First-principles data

Crystal & Symmetry & Theory & Result \\
\hline
RbSc(SeO3)2 & P63mc & DFT-PBE & volume of the conventional unit cell 356.8 Å³; number of formula units Z 2 \\
tetragonal Ta₃IrRu₃Al & I4mm & PET-OMat-S (machine-learned potential) & conventional cell volume (32 atoms) 495.6 Å³ \\
monoclinic Hg₂VO₄ & P2₁/c & r²SCAN+U & unit cell volume (56 atoms) 875.8 Å³ \\
monoclinic ZnFeO(PO₄) & Cc & r²SCAN+U & unit-cell volume (32 atoms) 370.2 Å³ \\
tetragonal KNa₃Se₂ & P-4m2 & PET-OMat-S (machine-learned potential) & unit-cell volume 179.5 Å³; number of formula units Z 1 \\
monoclinic neodymium iridate & P2₁ & DFT-r2SCAN & volume of the conventional unit cell (44 atoms) 560.6 Å³; volume per atom 12.74 Å³ \\
orthorhombic TiWO₅ & Amm2 & DFT (LDA) & conventional cell volume (Z = 2) 177.6 Å³; volume per atom 12.68 Å³ \\
monoclinic Bi₂Te₂S & C2/m & r²SCAN+D3(BJ) & unit cell volume 318.3 Å³; number of atoms in the cell 10 \\
orthorhombic cesium permanganate & Pnma & DFT-r2SCAN & cell volume 459.4 Å³; number of atoms in the cell 24 \\
orthorhombic K₃SeI & Pnma & r²SCAN+rVV10 & cell volume V (Z = 4) 860.0 Å³ \\
tetragonal FeCo₃Al₂ & P4/mmm & HSEsol & conventional cell volume 67.74 Å³; number of formula units Z 1 \\
tetragonal BaPd₂Sb₂ & I4/mmm & r²SCAN+rVV10 & unit-cell volume (Z = 4) 487.2 Å³; volume per atom 24.36 Å³ \\